{"compound": "CaGe2O6Sr", "space_group": "P4/mmm", "system": "1:1 superlattice", "method": "HISS", "average electron effective mass [m_e]": 0.25}
{"compound": "TlHBr2", "space_group": "I4/mcm", "system": "+1.5% shear strain between [110] and [001]", "method": "LDA", "average electron effective mass [m_e]": 0.31}
{"compound": "Cs2La2Te3S", "space_group": "P3m1", "method": "r2SCAN+rVV10", "average electron effective mass [m_e]": 0.64}
{"compound": "Br2GePr2", "space_group": "P-3m1", "method": "r2SCAN+rVV10", "average electron effective mass [m_e]": 0.29}
{"compound": "NaBaPO4", "space_group": "P3m1", "method": "r2SCAN", "average electron effective mass [m_e]": 0.51}
{"compound": "Mg2SnSiAs4", "space_group": "I-4", "system": "+2% biaxial strain in the (100) plane", "method": "GLLB-SC", "average electron effective mass [m_e]": 0.13}
{"compound": "Ba2InO5Y", "space_group": "Cmc2_1", "method": "r2SCAN", "average electron effective mass [m_e]": 0.43}
{"compound": "GeSi3Sn4", "space_group": "Cm", "method": "HSE06", "remark": "doubtful", "average electron effective mass [m_e]": 0.07}